{"compound": "Nd5Se7", "space_group": "C2/m", "method": "r2SCAN, for the best-conducting or the mean polarisation", "lowest plasmon energy for the electric field along the most conductive direction or averaged over directions [eV]": 1.07}